Calculated properties

Pd5AgAl6 intermetallic [P2/m, no. 10] was studied in r2SCAN, where its T_lum (film thickness 10 nm) equals 67 %, its width of the photon-energy range with hyperbolic dispersion equals 0.00 eV and its mean interband ε″ (800–2500 nm) equals 4.6.
cesium rubidium telluride (CsRbTe) [P42/mmc, no. 131] was studied in RS-DDH, where its theoretical bandgap equals 3.4 eV.
A Sr(Hf)-W(Hf) pair in ordered Hf0.5Zr0.5O2 [Pc, no. 7] (ordered alloy) was studied in HSE06 (remark: the host may rearrange around Sr_Hf–W_Hf(+2)), where its μ_spin(q = +2) equals 0 Bohr magnetons.
Within r2SCAN, scandium nickel germanide (Sc4NiGe8) [Pmm2, no. 25] is found to have a volume per atom of 18 Å^3/atom.
Within r2SCAN, Pd6AgZn intermetallic [P4/mmm, no. 123] is found to have a K0 of 165 GPa.
Within r2SCAN, a random alloy of Ta0.5Nb0.5Ge2 [P6222] is found to have a volume per atom of 16 Å^3/atom.
Ta2NiRu intermetallic [I4/mmm, no. 139] was studied in r2SCAN, where its σ_abs/V for a small spherical nanoparticle in water at λ = 400–700 nm equals 11 μm²/μm³ and its σ_abs/V for a small spherical nanoparticle in water at λ = 700–1350 nm equals 4.1 μm²/μm³.
NaZnSiO3(OH) [P212121] was studied in r2SCAN, where its C11 equals 128 GPa, its C12 equals 42.2 GPa, its C13 equals 46.4 GPa, its C22 equals 120 GPa, its C23 equals 55.4 GPa and its C33 equals 120 GPa.
CoCuAl2 [Cmme] was studied in HSE06, where its formation energy equals -0.3 eV atom⁻¹.
Within r2SCAN+rVV10 with HSE06 band edges, a Br(S) center in Ba3ThSe5S2 [Imm2, no. 44] is found to have a (+1/0) defect level above the top of the valence band of 0.82 eV, a (+1/0) defect level below the bottom of the conduction band of 1.66 eV, a (0/-1) defect level above the top of the valence band of 0.87 eV and a (0/-1) defect level below the bottom of the conduction band of 1.61 eV.
Ta4Nb4Ru [I4/mmm] was studied in r2SCAN, where its G equals 51.8 GPa, its E equals 143 GPa, its Poisson's coefficient ν equals 0.38, its crystallographic density Dx equals 12.7 g cm⁻³, its inverse volume compressibility equals 204 GPa and its universal anisotropy index A^U equals 0.44.
Within r2SCAN+rVV10, melt-quenched amorphous Te-Ge-In (20 at.% Ge and 20 at.% In, balance Te) (remark: a learned potential made the glass) is found to have a phonon heat capacity Cv(100 K) in the harmonic approximation of 0.177 J/(g K), a phonon heat capacity Cv(150 K) in the harmonic approximation of 0.198 J/(g K), a phonon heat capacity Cv(200 K) in the harmonic approximation of 0.206 J/(g K), a phonon heat capacity Cv(250 K) in the harmonic approximation of 0.210 J/(g K), a phonon heat capacity Cv(300 K) in the harmonic approximation of 0.213 J/(g K) and a phonon heat capacity Cv(400 K) in the harmonic approximation of 0.215 J/(g K).
Within PET-MAD-S 1.6+D3(BJ) (machine-learned potential), P2Se [P21/m, no. 11] is found to have a volume per atom of 21 Å^3/atom.
Within MACE-MPA-0 (machine-learned potential), chromium(III) chloride [R-3c, no. 167] is found to have a lowest optical-branch frequency at the BZ center (negative for an imaginary mode) of 118.7 cm^-1.
cesium scandium neptunium selenide (CsScNpSe5) [Cmcm, no. 63] was studied in r2SCAN+rVV10 shifted to the HSE06 gap, where its static refractive index n(0) equals 2.61, its high-frequency dielectric constant equals 6.80, its real part of the complex refractive index at 589 nm equals 2.96, its Δn(λ → ∞) equals 0.225, its Δn(589 nm) equals 0.357 and its energy at which direct absorption first reaches 1 per micrometre equals 1.54 eV.
rhodium vanadium oxide (RhV3O9) [C2/c, no. 15] was studied in r2SCAN + spin-orbit coupling (remark: The undoped crystal's own electrons and holes change the coefficient by 10 μV/K or more up to 10¹⁹ per cm³ at 900 K, and the second set's often at heavier doping and lower temperature too. Those values, of which some even have their sign reversed, hang on the gap, and on giving electrons and holes the same relaxation time. r2SCAN usually makes a gap too narrow. HSE06 gives these bands a gap of 2.19 eV), where its σ/τ at zero doping and T = 600 K equals 0.00084 ×10¹⁸ per Ω m s and its σ/τ at zero doping and T = 900 K equals 0.029 ×10¹⁸ per Ω m s.